Calculated properties

Task: estimate the HSE06 result for the B–H complex (B_{Si}–Hᵢ) in low quartz (silica) (remark: shallow levels aren't counted).
Answer: highest stable charge 1 e

Q: What does r2SCAN+D3(BJ)-ATM give for Ba₃HfO₉Ti₂ [P-3m1]?
A: The mean electronic relative permittivity is 5.342, the long-wavelength refractive index (mean over directions) is 2.311 and the birefringence (extraordinary less ordinary index) is -0.007.